DFT-PBEsol predicts that LiLaWH9 (P-6m2) has a unit cell volume (12 atoms) of 93.24 Å³.
r2SCAN+rVV10 predicts that C10H18O4S2 (P21/c) has a unit cell volume (Z = 2) of 622.2 Å³.
r2SCAN+rVV10 gives Pd₂Se₃ (Cmcm) a unit cell volume (20 atoms) of 454.8 Å³.
r2SCAN+U predicts that CoRb₂F₅ (P4/mmm) has a volume of the unit cell of 299.0 Å³, a number of formula units Z of 2 and a volume per atom of 18.69 Å³.
DFT (r2SCAN) gives zinc telluride a conventional cell volume (Z = 4) of 226.5 Å³.
hybrid DFT (HSE06) gives Fe2CoGe (F-43m) a cell volume V (16 atoms) of 193.7 Å³.
rVV10 predicts that 2H-niobium ditelluride has a unit cell volume (Z = 2) of 169.5 Å³ and a volume per atom of 28.25 Å³.
DFT (r2SCAN) gives barium disilicide (P6/mmm) a cell volume V of 75.54 Å³ and a number of atoms in the cell of 3.
SevenNet-l3i5 (machine-learned potential) predicts that NiNaKF₄ (I4mm) has a volume of the unit cell (14 atoms) of 204.9 Å³.
DFT-PBEsol gives Li₃ClIBr (Cc) a unit cell volume (24 atoms) of 602.7 Å³ and a volume per atom of 25.11 Å³.
DFT (LDA) predicts that Ir₂Mn (C2/m) (remark: not the ground state; doubtful) has a volume of the conventional unit cell (Z = 4) of 151.9 Å³.
AM05 gives HgLi₄Hf (C2/m) a volume of the conventional unit cell of 213.9 Å³, a number of formula units Z of 2 and a volume per atom of 17.82 Å³.
DFT-PBEsol gives Rb₄HCl₃ (I4/mmm) a unit cell volume of 1070 Å³ and a number of formula units Z of 4.
rev-vdW-DF2 gives hafnium monosulfide (P6₃/mmc) a unit-cell volume (Z = 4) of 137.1 Å³.
r2SCAN+rVV10 predicts that Y₃As₂Te (Immm) has a unit-cell volume (Z = 2) of 310.7 Å³ and a volume per atom of 25.89 Å³.
PET-OMat-S (machine-learned potential) predicts that Al₂Ni₃PdTi₂ (P4̄m2) has a volume of the unit cell (Z = 1) of 107.4 Å³.
vdW-DF3-opt2 predicts that PtSe2 (P-3m1) has a unit cell volume of 61.26 Å³ and a number of atoms in the cell of 3.
MEAM (force field) gives AlNi₇ (Fm3̄m) a volume of the unit cell (Z = 4) of 360.3 Å³.
rev-vdW-DF2 gives MnV₃Se₈ (R3̄m) (remark: not the ground state) a cell volume (hexagonal axes, 36 atoms) of 735.3 Å³.
DFT-PBEsol predicts that PbZr₂ (I4/mcm) has a unit cell volume of 277.5 Å³ and a number of atoms in the cell of 12.
DFT-PBEsol predicts that VNbB (I4/mmm) has a unit cell volume (Z = 4) of 141.6 Å³ and a volume per atom of 11.80 Å³.
rSCAN predicts that PtLa (P6₃/mmc) has a volume of the unit cell of 106.4 Å³, a number of formula units Z of 2 and a volume per atom of 26.61 Å³.
DFT (r2SCAN) predicts that Ga₈Cu₉Sr₂ (R3̄m) has a volume of the unit cell (hexagonal axes) of 877.8 Å³, a number of atoms in the cell of 57 and a volume per atom of 15.40 Å³.
DFT-PBEsol gives ThCaF₆ (Fm3̄m) a volume of the unit cell of 715.6 Å³ and a number of atoms in the cell of 32.
DFT (r2SCAN) predicts that CrO2H (R-3m) has a unit-cell volume (hexagonal axes, 12 atoms) of 101.4 Å³.
DFT (LDA) gives SrGe₂I₆ (C2/m) a unit cell volume of 653.0 Å³, a number of formula units Z of 2 and a volume per atom of 36.28 Å³.
DFT (r2SCAN) predicts that CsSbO₃ (R3̄) has a unit-cell volume (hexagonal axes) of 600.6 Å³ and a number of atoms in the cell of 30.
DFT-PBEsol gives Al₂BiLuO₆ (P4/mmm) a cell volume V of 101.8 Å³ and a number of atoms in the cell of 10.
MACE-MPA-0 (machine-learned potential) gives Ti2RuAl (P4/mmm) a conventional cell volume (4 atoms) of 60.57 Å³ and a volume per atom of 15.14 Å³.
DFT (r2SCAN) predicts that Ca2WTeO8 (I-4) has a cell volume (24 atoms) of 314.7 Å³.
DFT (r2SCAN) gives Ga₂Y₄O (I4/mmm) a volume of the unit cell of 323.0 Å³ and a number of formula units Z of 2.
DFT-PBE gives diberyllium boride (P6̄2m) a unit cell volume (Z = 3) of 64.80 Å³.